First-principles data

We ran r²SCAN on tetragonal La2ScAu3Ge4 [P-4m2, #115] and found that its imaginary part of the interband dielectric function at 3 eV is 17 and its imaginary part of the interband dielectric function at 5 eV is 6.8. We ran HSE06 + SOC on electrons in LiBa2AlS4 [P21/m] and found that its absolute Seebeck coefficient S(T = 900 K) at doping level N = 1e+18 cm⁻³ is -553 μV/K, its absolute Seebeck coefficient S(T = 900 K) at doping level N = 1e+19 cm⁻³ is -356 μV/K and its absolute Seebeck coefficient S(T = 900 K) at doping level N = 1e+20 cm⁻³ is -171 μV/K. When monoclinic Y2TaC2 [C2/c, #15] is calculated with r²SCAN, the 450 nm reflectance is 34 %, the 550 nm reflectance is 33 %, the 633 nm reflectance is 36 % and the 650 nm reflectance is 38 %. When tetragonal cobalt distannide (CoSn2) [I4/mcm, #140] is calculated with r²SCAN, the colour parameter L* is 77, the a* coordinate in CIELAB color space is 2, the CIELAB b* (+ yellow, − blue) is -1 and the CIE 1976 a,b chroma is 3. We ran r²SCAN+rVV10 on orthorhombic Y4BiAs2 [Cmcm, #63] and found that its total magnetic moment per atom is 0.05 μ_B/atom. We ran r²SCAN on orthorhombic V3C [Pmmn, #59] and found that its bulk elastic modulus is 219 GPa. When NdNiAl2 [Cmcm] is calculated with GGA-PBEsol, the longest Al–X distance (X = first-shell neighbor) is 2.783 Å. We ran r²SCAN on tetragonal Sr2ScAu4Ga3 [P-4m2, #115] and found that its colour parameter L* is 82, its a* coordinate in CIELAB color space is 2, its CIELAB b* (+ yellow, − blue) is -1 and its CIE 1976 a,b chroma is 2. We ran r²SCAN+rVV10 and r²SCAN on Ba4SbPO [I4mm] and found that its elastic modulus c11 is 66.9 GPa, its elastic modulus c12 is 30.3 GPa, its elastic modulus c13 is 24.3 GPa, its elastic modulus c33 is 68.6 GPa, its elastic modulus c44 is 17.3 GPa and its elastic modulus c66 is 24.3 GPa. When monoclinic Ba4Sb2O [P21/m, #11] is calculated with r²SCAN+rVV10 shifted to the HSE06 gap, the computed offset of the absorption onset above the band gap is 0.06 eV, the optical absorption edge at 10 μm⁻¹ (direct transitions only) is 1.97 eV, the α at 589 nm (direct transitions only) is 17 per μm and the photovoltaic efficiency limit of a 0.5 μm film from direct optical transitions is 30.1 %. We ran r²SCAN+rVV10 on La3PbO [Pm-3m] and found that its shear modulus is 38 GPa and its Young modulus is 97 GPa. When monoclinic La2AmO5 [C2/c, #15] is calculated with r²SCAN, the closest Am–O contact distance is 2.13 Å and the closest La–O contact distance is 2.32 Å.